{"formula": "Mg3Y6Al2In", "sg": "Immm", "xc": "DFT-HSE06", "volume of the conventional unit cell (Z = 2) [Å³]": 609.7}
{"formula": "PtYGe2", "sg": "Cmcm, No. 63", "xc": "DFT-PBEsol", "volume of the conventional unit cell [Å³]": 307.0, "number of atoms in the cell": 16}
{"formula": "TiBaAs2O8", "sg": "C2/m, No. 12", "xc": "DFT-PBEsol", "volume of the conventional unit cell [Å³]": 353.0, "number of formula units Z": 2}
{"formula": "CuLiNaPS4", "sg": "I-4, No. 82", "xc": "HSEsol", "volume of the conventional unit cell (16 atoms) [Å³]": 306.6}
{"formula": "body-centered tetragonal In", "xc": "DFT-PBEsol", "volume of the conventional unit cell (2 atoms) [Å³]": 50.50}
{"formula": "In3Zr", "sg": "I4/mmm, No. 139", "xc": "PET-OMat-S (machine-learned potential)", "volume of the conventional unit cell (16 atoms) [Å³]": 367.7, "volume per atom [Å³]": 22.98}
{"formula": "LaMoN2", "sg": "P4/mmm", "xc": "DFT-r2SCAN", "volume of the conventional unit cell [Å³]": 57.56, "number of formula units Z": 1, "volume per atom [Å³]": 14.39}
{"formula": "Mo3Cr", "sg": "Fm-3m", "xc": "DFT-r2SCAN", "volume of the conventional unit cell [Å³]": 236.2, "number of formula units Z": 4}
{"formula": "Cu4Ni", "sg": "I4/m, No. 87", "xc": "DFT (LDA)", "volume of the conventional unit cell (Z = 2) [Å³]": 108.4}
{"formula": "PbRuO3", "sg": "Pm-3m", "xc": "DFT (LDA)", "volume of the conventional unit cell [Å³]": 59.18, "number of atoms in the cell": 5, "volume per atom [Å³]": 11.84}
{"formula": "Ti4Se", "sg": "P2/c, No. 13", "xc": "DFT-r2SCAN", "volume of the conventional unit cell [Å³]": 185.3, "number of formula units Z": 2, "volume per atom [Å³]": 18.53}
{"formula": "C20H16Br2", "sg": "P-1, No. 2", "xc": "HSE06+D3", "volume of the conventional unit cell (Z = 1) [Å³]": 404.7}
{"formula": "Cu3GeP7", "sg": "P2_1/m, No. 11", "xc": "DFT-r2SCAN", "volume of the conventional unit cell (22 atoms) [Å³]": 363.2, "volume per atom [Å³]": 16.51}
{"formula": "CrCoCuO4", "sg": "P4_122, No. 91", "xc": "r²SCAN+U", "volume of the conventional unit cell (28 atoms) [Å³]": 286.7}
{"formula": "Lu3Ni2", "sg": "R-3", "xc": "DFT-r2SCAN", "volume of the conventional unit cell (hexagonal axes, Z = 9) [Å³]": 921.1}
{"formula": "NbZrO4F", "sg": "C2/m, No. 12", "xc": "DFT-PBEsol", "volume of the conventional unit cell (28 atoms) [Å³]": 503.1}
{"formula": "In2MgGeN4", "sg": "I-42m, No. 121", "xc": "DFT-r2SCAN", "volume of the conventional unit cell [Å³]": 217.6, "number of atoms in the cell": 16, "volume per atom [Å³]": 13.60}
{"formula": "CuRh2Ta", "sg": "P4/mmm, No. 123", "xc": "DFT-PBEsol", "volume of the conventional unit cell (4 atoms) [Å³]": 55.28}
{"formula": "LaCs3Sb2", "sg": "Ibam, No. 72", "xc": "r²SCAN+rVV10", "volume of the conventional unit cell (24 atoms) [Å³]": 1247, "volume per atom [Å³]": 51.94}
{"formula": "In3AlGaSb5", "sg": "Cm, No. 8", "xc": "PET-OMAD-S (machine-learned potential)", "volume of the conventional unit cell [Å³]": 642.9, "number of atoms in the cell": 20, "volume per atom [Å³]": 32.14}
{"formula": "FeMnPt4Ni4", "sg": "P4mm", "xc": "DFT-r2SCAN", "remark": "not the ground state", "volume of the conventional unit cell (10 atoms) [Å³]": 131.2}
{"formula": "InLiSeS", "sg": "I2_12_12_1, No. 24", "xc": "DFT-r2SCAN", "volume of the conventional unit cell (16 atoms) [Å³]": 391.8}
{"formula": "Na2HgSnSe4", "sg": "I-42m", "xc": "SevenNet-l3i5 (machine-learned potential)", "volume of the conventional unit cell (16 atoms) [Å³]": 425.8}
{"formula": "cooperite (PtS)", "xc": "DFT-PBEsol", "volume of the conventional unit cell [Å³]": 73.15, "number of formula units Z": 2}